Ni3AlSi2 [P-3m1] by DFT (r2SCAN) => Vzz at the Al nucleus -0.64 ×10²¹ V/m², Al-site field-gradient asymmetry parameter 0.00, unsigned quadrupole coupling constant (QCC) of Al 2.25 MHz, highest NQR transition frequency for Al 0.676 MHz, Vzz at the Si nucleus 0.85 ×10²¹ V/m², Si-site field-gradient asymmetry parameter 0.00
CrGeOS [Amm2] by r2SCAN+rVV10 => Vzz at the S nucleus -2.25 ×10²¹ V/m², S-site field-gradient asymmetry parameter 0.97, unsigned quadrupole coupling constant (QCC) of S 3.78 MHz, highest NQR transition frequency for S 2.17 MHz
Y5Sb4Te [Immm] by r2SCAN+rVV10 => Vzz at the Te nucleus -2.94 ×10²¹ V/m², Te-site field-gradient asymmetry parameter 0.58
NaCuMgF6 [P312] by DFT (r2SCAN) => Vzz at the F nucleus 11.8 ×10²¹ V/m², F-site field-gradient asymmetry parameter 0.42
Ta₆Cr₅Ru [Immm] by DFT (r2SCAN) => Vzz at the Ru nucleus -0.41 ×10²¹ V/m², Ru-site field-gradient asymmetry parameter 0.58, unsigned quadrupole coupling constant (QCC) of Ru 4.61 MHz, highest NQR transition frequency for Ru 1.31 MHz
Cs₄ScNp₃S₈ [R3̄m] by r2SCAN+rVV10 => Vzz at the Sc nucleus 0.46 ×10²¹ V/m², Sc-site field-gradient asymmetry parameter 0.00, unsigned quadrupole coupling constant (QCC) of Sc 2.43 MHz, highest NQR transition frequency for Sc 0.520 MHz
Zr3TlIn2 [P4/mmm] by DFT (r2SCAN) => Vzz at the Tl nucleus -37.9 ×10²¹ V/m², Tl-site field-gradient asymmetry parameter 0.00, Vzz at the In nucleus -14.7 ×10²¹ V/m², In-site field-gradient asymmetry parameter 0.00, unsigned quadrupole coupling constant (QCC) of In 274 MHz, highest NQR transition frequency for In 45.7 MHz
Ba₂Ag₃US₆ [C2/m] by r2SCAN+rVV10 => Vzz at the Ba nucleus -8.22 ×10²¹ V/m², Ba-site field-gradient asymmetry parameter 0.45, unsigned quadrupole coupling constant (QCC) of Ba 46.9 MHz, highest NQR transition frequency for Ba 24.2 MHz
Cu₂GaSe₃ [Imm2] by DFT (r2SCAN) => Vzz at the Cu nucleus -1.14 ×10²¹ V/m², Cu-site field-gradient asymmetry parameter 0.58, unsigned quadrupole coupling constant (QCC) of Cu 6.04 MHz, highest NQR transition frequency for Cu 3.18 MHz, Vzz at the Ga nucleus -2.46 ×10²¹ V/m², Ga-site field-gradient asymmetry parameter 0.67
AgZn6Al3 [P-3m1] by DFT (r2SCAN) => Vzz at the Ag nucleus 2.76 ×10²¹ V/m², Ag-site field-gradient asymmetry parameter 0.00
Bi₂NiSbO₈ [Cmmm] by r2SCAN+U => Vzz at the Bi nucleus 12.7 ×10²¹ V/m², Bi-site field-gradient asymmetry parameter 0.17, unsigned quadrupole coupling constant (QCC) of Bi 129 MHz, highest NQR transition frequency for Bi 21.5 MHz, Vzz at the Ni nucleus -6.10 ×10²¹ V/m², Ni-site field-gradient asymmetry parameter 0.39
Ca₂Pd₄AuGa₃ [P4̄m2] by DFT (r2SCAN) => Vzz at the Ca nucleus 1.60 ×10²¹ V/m², Ca-site field-gradient asymmetry parameter 0.20, unsigned quadrupole coupling constant (QCC) of Ca 1.58 MHz, highest NQR transition frequency for Ca 0.337 MHz
SrPt₂Al₉ [I4₁/amd] by DFT (r2SCAN) => Vzz at the Sr nucleus -0.52 ×10²¹ V/m², Sr-site field-gradient asymmetry parameter 0.00, unsigned quadrupole coupling constant (QCC) of Sr 3.84 MHz, highest NQR transition frequency for Sr 0.639 MHz
Zr₂SbSe₆ [C2/m] by r2SCAN+rVV10 => Vzz at the Zr nucleus -1.59 ×10²¹ V/m², Zr-site field-gradient asymmetry parameter 0.25, unsigned quadrupole coupling constant (QCC) of Zr 6.76 MHz, highest NQR transition frequency for Zr 2.00 MHz, Vzz at the Sb nucleus 5.35 ×10²¹ V/m², Sb-site field-gradient asymmetry parameter 0.12
Ca₆In₂NS [Fm3̄m] by r2SCAN+rVV10 => Vzz at the Ca nucleus -6.42 ×10²¹ V/m², Ca-site field-gradient asymmetry parameter 0.00, unsigned quadrupole coupling constant (QCC) of Ca 6.34 MHz, highest NQR transition frequency for Ca 1.36 MHz, Vzz at the In nucleus 0.051 ×10²¹ V/m², In-site field-gradient asymmetry parameter 0.00
La2Ni4AgGe3 [P-4m2] by DFT (r2SCAN) => Vzz at the La nucleus -4.18 ×10²¹ V/m², La-site field-gradient asymmetry parameter 0.52, unsigned quadrupole coupling constant (QCC) of La 20.8 MHz, highest NQR transition frequency for La 4.34 MHz, Vzz at the Ag nucleus 7.93 ×10²¹ V/m², Ag-site field-gradient asymmetry parameter 0.00